Computed values

1. TiMnV4Mo2 (space group Pmmn), -2.4% biaxial strain in the (001) plane: r2SCAN meta-GGA distance from titanium to the furthest atom in its first coordination sphere 3.109 Å, strain perpendicular to the (001) plane 2.880 %